First-principles data

- LiH3Si2O6 (space group Fdd2, #43): r²SCAN ε_∞ (isotropic average) 2.373, direction-averaged n(0) 1.540
- SrMg2SbBi (space group P3m1, #156): GGA-PBEsol (remark: doubtful) ε_∞ (isotropic average) 11.49, direction-averaged n(0) 3.390
- RaSrS2 (space group R-3m): r²SCAN ε_∞ (isotropic average) 4.321, direction-averaged n(0) 2.079, birefringence Δn (n_e − n_o) 0.011
- ordered In0.5Al0.5P0.75As0.25 (space group R3m, #160), uniaxially strained by +2% along [0001], zero transverse strain: GGA-PBEsol (remark: doubtful) ε_∞ (isotropic average) 10.33, direction-averaged n(0) 3.214
- CsSrIrH6 (space group F-43m, #216), in the CsBaIrH6 lattice: LDA ε_∞ (isotropic average) 3.595, direction-averaged n(0) 1.896, birefringence Δn (n_e − n_o) 0.000
- CuGeNO (space group Pmc21): r2SCAN+D3(BJ)-ATM ε_∞ (isotropic average) 5.178, direction-averaged n(0) 2.276
- Cs2Pd2PtSe4 (space group Fmmm, #69), (010) in-plane biaxial strain of -1.5%: GGA-PBEsol (remark: doubtful) ε_∞ (isotropic average) 7.418, direction-averaged n(0) 2.724
- NaAcSeTe (space group R3m, #160): r2SCAN+D3(BJ) ε_∞ (isotropic average) 5.448, direction-averaged n(0) 2.334, birefringence Δn (n_e − n_o) -0.215